{"formula": "orthorhombic Cu₄O(AsO₄)₂", "xc": "r2SCAN+U", "average atomic basin volume of copper from Bader analysis [Å3]": 10.8, "average atomic basin volume of arsenic from Bader analysis [Å3]": 7.7, "average atomic basin volume of oxygen from Bader analysis [Å3]": 13.9}
{"formula": "Rb₂K₂Au₂O", "sg": "Immm", "xc": "r²SCAN", "average atomic basin volume of rubidium from Bader analysis [Å3]": 28.2, "average atomic basin volume of potassium from Bader analysis [Å3]": 23.7, "average atomic basin volume of gold from Bader analysis [Å3]": 50.4, "average atomic basin volume of oxygen from Bader analysis [Å3]": 21.4}
{"formula": "Zr₂AlSn₃", "sg": "Amm2", "xc": "r²SCAN", "average atomic basin volume of zirconium from Bader analysis [Å3]": 16.6, "average atomic basin volume of aluminum from Bader analysis [Å3]": 16.9, "average atomic basin volume of tin from Bader analysis [Å3]": 26.8}
{"formula": "BaCaSbF7", "sg": "P21/c", "xc": "r²SCAN", "average atomic basin volume of barium from Bader analysis [Å3]": 25.4, "average atomic basin volume of calcium from Bader analysis [Å3]": 11.5, "average atomic basin volume of antimony from Bader analysis [Å3]": 18.4, "average atomic basin volume of fluorine from Bader analysis [Å3]": 15.1}
{"formula": "La₅Zn₂O₂", "sg": "Ima2", "xc": "r2SCAN+rVV10", "average atomic basin volume of lanthanum from Bader analysis [Å3]": 26.5, "average atomic basin volume of zinc from Bader analysis [Å3]": 36.4, "average atomic basin volume of oxygen from Bader analysis [Å3]": 14.2}
{"formula": "MoNi14Cu", "sg": "P4/mmm", "xc": "r²SCAN", "average atomic basin volume of molybdenum from Bader analysis [Å3]": 12.7, "average atomic basin volume of nickel from Bader analysis [Å3]": 10.7, "average atomic basin volume of copper from Bader analysis [Å3]": 10.5}
{"formula": "Y₂Au₆Si₃", "sg": "P6̄2m", "xc": "r²SCAN", "average atomic basin volume of yttrium from Bader analysis [Å3]": 15.6, "average atomic basin volume of gold from Bader analysis [Å3]": 23.8, "average atomic basin volume of silicon from Bader analysis [Å3]": 13.1}
{"formula": "C₁₂H₁₇ClO₃", "sg": "P1̄", "xc": "r2SCAN+rVV10", "average atomic basin volume of carbon from Bader analysis [Å3]": 7.6, "average atomic basin volume of hydrogen from Bader analysis [Å3]": 6.1, "average atomic basin volume of oxygen from Bader analysis [Å3]": 16.8, "average atomic basin volume of chlorine from Bader analysis [Å3]": 30.7}
{"formula": "MnAuSb₂", "sg": "Pm", "xc": "r²SCAN", "average atomic basin volume of manganese from Bader analysis [Å3]": 13.7, "average atomic basin volume of gold from Bader analysis [Å3]": 22.9, "average atomic basin volume of antimony from Bader analysis [Å3]": 25.6}
{"formula": "Sr₈AlRh₃O₁₆", "sg": "I4̄2m", "xc": "r²SCAN", "average atomic basin volume of strontium from Bader analysis [Å3]": 16.2, "average atomic basin volume of aluminum from Bader analysis [Å3]": 3.2, "average atomic basin volume of rhodium from Bader analysis [Å3]": 10.3, "average atomic basin volume of oxygen from Bader analysis [Å3]": 13.3}
{"formula": "Zn2AlO2N", "sg": "Cmc21", "xc": "r²SCAN", "average atomic basin volume of zinc from Bader analysis [Å3]": 10.6, "average atomic basin volume of aluminum from Bader analysis [Å3]": 3.7, "average atomic basin volume of oxygen from Bader analysis [Å3]": 13.5, "average atomic basin volume of nitrogen from Bader analysis [Å3]": 15.9}
{"formula": "PbSc₂(SeO₃)₄", "sg": "P1", "xc": "r²SCAN", "average atomic basin volume of lead from Bader analysis [Å3]": 23.9, "average atomic basin volume of scandium from Bader analysis [Å3]": 8.4, "average atomic basin volume of selenium from Bader analysis [Å3]": 15.8, "average atomic basin volume of oxygen from Bader analysis [Å3]": 15.7}